DFT results

r²SCAN gives MgAu2Al in Fm-3m a mean net atomic charge of Mg from Bader analysis of 1.65 e, a mean net atomic charge of Au from Bader analysis of -1.62 e and a mean net atomic charge of Al from Bader analysis of 1.60 e.
r²SCAN predicts that Ca4Rh2Zn3 in C2/m has a C46 of -9.5 GPa.
HSE predicts that CaPbZn2F8 in I-4 has a calculated smallest valence-to-conduction band separation at the same k-point of 6.55 eV, a calculated band-gap energy (incl. SOC) of 6.17 eV and a calculated direct gap Eg,dir with spin-orbit coupling included of 6.19 eV.
SG4 gives MoPt2-type VPt2 a frequency of the lowest Γ-point optical mode (negative values denote imaginary frequencies) of 112.5 1/cm.
r2SCAN+rVV10 gives Ba4BiBr3 in Cmmm a number of 4p electrons per bromine atom in filled states of 5.7 and an occupied Br 4p band centre relative to EF of -6.21 eV.
r2SCAN+rVV10 predicts that the tetragonal CuAlS2 (110)/cubic ZnS (110) interface has a valence band offset (CuAlS2 relative to ZnS) of 0.95 eV.
r2SCAN+U+rVV10 gives NiSc2SbO6 in P-1 an average volume per atom of 12.4 Å³/atom.
r²SCAN gives K2Na4Be2O5 in P42/mnm a nearest-neighbour bond length d(Be–O) of 1.55 Å, a nearest-neighbour bond length d(Na–O) of 2.24 Å and a nearest-neighbour bond length d(K–O) of 2.68 Å.
r²SCAN gives Y2MnPt3Ge4 in P-4m2 a nearest-neighbour bond length d(Pt–Ge) of 2.44 Å, a nearest-neighbour bond length d(Mn–Ge) of 2.56 Å and a nearest-neighbour bond length d(Y–Ge) of 3.09 Å.
HSE predicts that Mn2FeReO6 in P21/c has an ion-clamped dielectric constant of 8.26, a refractive index of 2.87, a linear birefringence of 0.418, a sub-bandgap reflectance of 0.234 and an electronic polarizability of 18.2 Å³ per formula unit.
r²SCAN gives silver fluorosilicate in C2/m a calculated volume deformation potential of the minimum direct band gap of 1.32 eV and a bulk modulus (K) of 24.2 GPa.
GGA-PBEsol predicts that Ta3NbN4 in P-6m2 (remark: without LO-TO splitting) has an ω_max(Γ) of 625 1/cm.
optB86b-vdW gives Ca2CdN2 in I4/mmm an average volume per atom of 16.9 Å³/atom.
HSE06 + spin-orbit coupling predicts that BiScSe3 in R3m has a Seebeck coefficient S of the undoped material at 900 K of 51 μV K⁻¹.
r²SCAN gives CdZnS2 in Pna21 a hull distance of 6 meV/atom, an atomisation energy per atom of 3.00 eV/atom and a calculated density of 4.51 g/cm3.
HSE gives a disordered solid solution of ZnSe1−xOx (x = 0.036) in P63mc a calculated band-gap energy (incl. SOC) of 2.11 eV and a calculated bowing constant of the band gap of 6.89 eV.